* Mo2N(001)/BaZrO3(100): r²SCAN+rVV10 (remark: this method failed a lab check: work of separation) work of separation 2.96 J/m²
* SiSe2(100)/AlGaN2(100) [wurtzite (11-20)]: r²SCAN+rVV10 work of separation 0.328 J/m², shortest distance across 2.65 Å, interface dipole -0.663 eV
* V8N(100)/CuSe2(101): r²SCAN+rVV10 work of separation 4.56 J/m², shortest distance across 2.36 Å, contact potential -0.403 eV
* I4/mmm TiAl3(101) on R3m GeTe(11-20): r²SCAN+rVV10 (remark: this method failed a lab check: work of separation) work of separation 2.11 J/m²
* RbDyO2(10-14)/Bi2Sn2O7(110): r²SCAN+rVV10 work of separation 1.01 J/m², shortest distance across 2.02 Å, interface dipole -2.07 eV
* V3Ge(100)/Ni(100): r²SCAN+rVV10 work of separation 5.21 J/m², shortest distance across 2.32 Å, contact potential -0.63 eV
* Mo(100)/SrIn2O4(001): r²SCAN+rVV10 (remark: this method failed a lab check: work of separation) work of separation 2.35 J/m²
* MoP(10-10)/NiF2(110): r²SCAN+rVV10 (remark: this method failed a lab check: work of separation) work of separation 0.74 J/m²
* Fm-3m Ca(111) on Pnma LaYO3(100), fit 2: r²SCAN+rVV10 (remark: this method failed a lab check: work of separation) work of separation 1.21 J/m²
* Ba2ZnBi2(010)/CuGaSe2(101): r²SCAN+rVV10 work of separation 0.672 J/m², shortest distance across 2.86 Å, interface dipole -1.89 eV
* TiGa3(112)/Pt3Si(11-1): r²SCAN+rVV10 work of separation 3.32 J/m², shortest distance across 2.46 Å, contact potential -1.21 eV
* F-43m YNiBi(110) on F-43m AlSb(110): r²SCAN+rVV10 work of separation 1.79 J/m², shortest distance across 2.62 Å, interface dipole -0.31 eV